Calculated properties

Task: estimate the r²SCAN result for Sr4Ru3O10 [I4/mmm].
Answer: log-log slope of magnetic moment versus volume 0.34 and inverse volume compressibility 164 GPa

Q: What does r2SCAN+U give for NiPtSbO6 [P42nm, No. 102]?
A: The log-log slope of magnetic moment versus volume is 0.00 and the inverse volume compressibility is 208 GPa.

Q: What does r²SCAN give for LaCo6As4 [P-6m2]?
A: The log-log slope of magnetic moment versus volume is 3.68 and the inverse volume compressibility is 107 GPa.

Q: What does r²SCAN give for FeNi6Ga [P4/mmm]?
A: The log-log slope of magnetic moment versus volume is 0.55 and the inverse volume compressibility is 206 GPa.

Q: What does r²SCAN give for ZrFeNiSi2 [I-4m2]?
A: The log-log slope of magnetic moment versus volume is 3.70 and the inverse volume compressibility is 166 GPa.

Q: What does r²SCAN give for MgVRh2 [P4/mmm, No. 123]?
A: The log-log slope of magnetic moment versus volume is 0.75 and the inverse volume compressibility is 165 GPa.

Task: estimate the r²SCAN result for MgCr4Se8 [F-43m, No. 216].
Answer: log-log slope of magnetic moment versus volume 0.62 and inverse volume compressibility 51.5 GPa

Q: What does r²SCAN give for CrFeCo6 [P-6m2, No. 187]?
A: The log-log slope of magnetic moment versus volume is 0.94 and the inverse volume compressibility is 188 GPa.

Task: estimate the r²SCAN result for HfV4Ru5 [P4/mmm, No. 123].
Answer: log-log slope of magnetic moment versus volume 5.85 and inverse volume compressibility 237 GPa

Task: estimate the r²SCAN result for TaCrP4 [Cm].
Answer: log-log slope of magnetic moment versus volume 4.72 and inverse volume compressibility 131 GPa

Q: What does r²SCAN give for Sc3WMn8 [P1, No. 1]?
A: The log-log slope of magnetic moment versus volume is 1.22 and the inverse volume compressibility is 73.5 GPa.

Q: What does r²SCAN give for CrPd6Cu [P4/mmm, No. 123]?
A: The log-log slope of magnetic moment versus volume is 0.66 and the inverse volume compressibility is 172 GPa.

Q: What does r²SCAN give for LaMnRhSi2 [I-4m2, No. 119]?
A: The log-log slope of magnetic moment versus volume is 0.77 and the inverse volume compressibility is 118 GPa.

Task: estimate the r²SCAN result for Fe2NbSi [Fm-3m, No. 225].
Answer: log-log slope of magnetic moment versus volume 2.87 and inverse volume compressibility 197 GPa

Q: What does r²SCAN give for Ti2CrCoRh2Al2 [P-4m2]?
A: The log-log slope of magnetic moment versus volume is 1.58 and the inverse volume compressibility is 172 GPa.

Task: estimate the r²SCAN result for Sc4MgRu [P4/mmm, No. 123].
Answer: log-log slope of magnetic moment versus volume 0.64 and inverse volume compressibility 64.2 GPa

Task: estimate the r²SCAN result for EuCr2As2 [I4/mmm, No. 139].
Answer: log-log slope of magnetic moment versus volume 0.28 and inverse volume compressibility 60.9 GPa

Q: What does r²SCAN give for La4Cu3Ge [Pmm2, No. 25]?
A: The log-log slope of magnetic moment versus volume is 1.73 and the inverse volume compressibility is 50.5 GPa.

Task: estimate the r²SCAN result for HfVZn4 [F-43m, No. 216].
Answer: log-log slope of magnetic moment versus volume 1.17 and inverse volume compressibility 120 GPa

Q: What does r²SCAN give for TiZnSb [P4/nmm]?
A: The log-log slope of magnetic moment versus volume is 4.05 and the inverse volume compressibility is 86.8 GPa.

Task: estimate the r²SCAN result for CaMnIrSi2 [I-4m2].
Answer: log-log slope of magnetic moment versus volume 0.89 and inverse volume compressibility 124 GPa

Q: What does r²SCAN give for Y2ZrIn [P4/mmm, No. 123]?
A: The log-log slope of magnetic moment versus volume is 2.28 and the inverse volume compressibility is 60.7 GPa.

Q: What does r²SCAN give for Heusler Au2TiIn?
A: The log-log slope of magnetic moment versus volume is 8.59 and the inverse volume compressibility is 131 GPa.

Q: What does r²SCAN give for Zr4CoCuP2 [Pm, No. 6]?
A: The log-log slope of magnetic moment versus volume is 4.18 and the inverse volume compressibility is 151 GPa.